Calculated properties

Q: What does HSE06 + spin-orbit coupling give for the junction between AlxGa1−xN (x = 0.9375) and AlxGa1−xN (x = 0.3125), coherently strained to (0001)-oriented AlN (remark: this method failed a lab check: barrier for holes)?
A: The hole barrier from the first layer into the second is -0.599 eV.

Task: estimate the a dielectric-dependent hybrid + spin-orbit coupling result for the junction between BaxPb1−xHfO3 (x = 0.5) and LaScO3, coherently strained to (001)-oriented Ba0.5Pb0.5HfO3.
Answer: hole barrier from the first layer into the second 0.311 eV, computed first layer's gap 4.485 eV and computed second layer's gap 6.013 eV

Task: estimate the a dielectric-dependent hybrid + spin-orbit coupling result for SrSnO3/LaInO3 on LaInO3(001).
Answer: hole barrier from the first layer into the second -0.650 eV, computed first layer's gap 3.94 eV and computed second layer's gap 4.78 eV

Q: What does HSE06 + spin-orbit coupling give for the junction between AlxGa1−xP (x = 0.3125) and ZnS, coherently strained to (110)-oriented ZnS?
A: The hole barrier from the first layer into the second is 1.055 eV, the computed first layer's gap is 2.013 eV and the computed second layer's gap is 3.388 eV.

Q: What does a dielectric-dependent hybrid + spin-orbit coupling give for the junction between KTaxNb1−xO3 (x = 0.5) and LaGaxY1−xO3 (x = 0.75), coherently strained to (001)-oriented SrTiO3?
A: The hole barrier from the first layer into the second is -0.087 eV, the computed first layer's gap is 3.378 eV and the computed second layer's gap is 6.398 eV.

Task: estimate the a dielectric-dependent hybrid + spin-orbit coupling result for the junction between LaAlxY1−xO3 (x = 0.5) and LaxBi1−xScO3 (x = 0.5), coherently strained to (001)-oriented LaInO3.
Answer: hole barrier from the first layer into the second -0.638 eV, computed first layer's gap 6.503 eV and computed second layer's gap 3.857 eV

Q: What does HSE06 + spin-orbit coupling give for the junction between Zn0.3125Mg0.6875S0.25Se0.75 and Ge, coherently strained to (110)-oriented Ge?
A: The hole barrier from the first layer into the second is -2.242 eV, the computed first layer's gap is 3.195 eV and the computed second layer's gap is 0.716 eV.

Q: What does HSE06 + spin-orbit coupling give for the junction between InxAl1−xN (x = 0.0625) and AlxGa1−xN (x = 0.8125), coherently strained to (0001)-oriented GaN (remark: this method failed a lab check: barrier for holes)?
A: The hole barrier from the first layer into the second is -0.052 eV.

Task: estimate the a dielectric-dependent hybrid + spin-orbit coupling result for β-Al0.25In0.25Ga1.5O3/β-Al0.25In0.5Ga1.25O3 on β-Al0.25In0.25Ga1.5O3(010) (remark: this method failed a lab check: barrier for holes).
Answer: hole barrier from the first layer into the second -0.111 eV

Q: What does HSE06 + spin-orbit coupling give for the junction between CdxMg1−xS (x = 0.25) and Si1−xGex (x = 0.875), coherently strained to (110)-oriented Ge?
A: The hole barrier from the first layer into the second is -2.823 eV, the computed first layer's gap is 3.708 eV and the computed second layer's gap is 0.767 eV.

Task: estimate the a dielectric-dependent hybrid + spin-orbit coupling result for Na0.5Ag0.5TaO3/KTaO3 on K0.5Ag0.5TaO3(001).
Answer: hole barrier from the first layer into the second 0.508 eV, computed first layer's gap 3.62 eV and computed second layer's gap 3.81 eV

Task: estimate the HSE06 + spin-orbit coupling result for GaSb/CdS0.4375Te0.5625 on GaSb(110).
Answer: hole barrier from the first layer into the second 0.997 eV, computed first layer's gap 0.593 eV and computed second layer's gap 1.251 eV

Q: What does a dielectric-dependent hybrid + spin-orbit coupling give for KNb0.5Sb0.5O3/AgTaO3 on LSAT(001)?
A: The hole barrier from the first layer into the second is -1.328 eV, the computed first layer's gap is 5.194 eV and the computed second layer's gap is 3.065 eV.

Q: What does a dielectric-dependent hybrid + spin-orbit coupling give for the junction between AgSbO3 and La0.5Y0.5Al0.5Sc0.5O3, coherently strained to (001)-oriented La0.5Y0.5Al0.5Sc0.5O3?
A: The hole barrier from the first layer into the second is 0.807 eV, the computed first layer's gap is 1.071 eV and the computed second layer's gap is 6.740 eV.

Task: estimate the a dielectric-dependent hybrid + spin-orbit coupling result for β-Ga2O3/β-Al0.75In0.25GaO3 on β-Al0.25Ga1.75O3(−201) (remark: this method failed a lab check: barrier for holes).
Answer: hole barrier from the first layer into the second -0.0661 eV

Task: estimate the a dielectric-dependent hybrid + spin-orbit coupling result for the junction between LaAlxLu1−xO3 (x = 0.5) and AgTaxNb1−xO3 (x = 0.75), coherently strained to (001)-oriented LaAl0.5Lu0.5O3.
Answer: hole barrier from the first layer into the second -0.517 eV, computed first layer's gap 6.499 eV and computed second layer's gap 2.816 eV

Q: What does HSE06 + spin-orbit coupling give for the junction between Ge and Cd0.4375Mg0.5625S0.9375Se0.0625, coherently strained to (110)-oriented Ge?
A: The hole barrier from the first layer into the second is 2.404 eV, the computed first layer's gap is 0.716 eV and the computed second layer's gap is 3.115 eV.

Task: estimate the HSE06 + spin-orbit coupling result for the junction between InxAl1−xP (x = 0.5625) and AlAs1−xPx (x = 0.125), coherently strained to (110)-oriented GaAs.
Answer: hole barrier from the first layer into the second -0.074 eV, computed first layer's gap 2.103 eV and computed second layer's gap 1.987 eV

Task: estimate the HSE06 + spin-orbit coupling result for InAs/Hg0.375Zn0.125Cd0.5Se0.5625Te0.4375 on GaSb(110).
Answer: hole barrier from the first layer into the second 0.0306 eV, computed first layer's gap 0.253 eV and computed second layer's gap 0.579 eV

Task: estimate the a dielectric-dependent hybrid + spin-orbit coupling result for the junction between β-(AlxGa1−x)2O3 (x = 0.375) and β-Al0.25In0.25Ga1.5O3, coherently strained to (010)-oriented β-Al0.75Ga1.25O3 (remark: this method failed a lab check: barrier for holes).
Answer: hole barrier from the first layer into the second -0.040 eV

Task: estimate the HSE06 + spin-orbit coupling result for the junction between Ge1−xSnx (x = 0.125) and Si0.625Ge0.28125Sn0.09375, coherently strained to (001)-oriented Ge0.9Sn0.1.
Answer: hole barrier from the first layer into the second 0.390 eV and computed first layer's gap 0.280 eV

Task: estimate the a dielectric-dependent hybrid + spin-orbit coupling result for the junction between β-(AlxGa1−x)2O3 (x = 0.125) and β-(AlxIn1−x)2O3 (x = 0.75), coherently strained to (−201)-oriented β-Al1.5In0.5O3 (remark: this method failed a lab check: barrier for holes).
Answer: hole barrier from the first layer into the second 0.061 eV

Task: estimate the a dielectric-dependent hybrid + spin-orbit coupling result for LaAl0.75Y0.25O3/CaHf0.25Sn0.75O3 on SrTiO3(001).
Answer: hole barrier from the first layer into the second 0.624 eV, computed first layer's gap 6.404 eV and computed second layer's gap 5.874 eV

Q: What does HSE06 + spin-orbit coupling give for the junction between GaAs and Si1−xGex (x = 0.90625), coherently strained to (110)-oriented GaAs?
A: The hole barrier from the first layer into the second is -0.533 eV, the computed first layer's gap is 1.304 eV and the computed second layer's gap is 0.745 eV.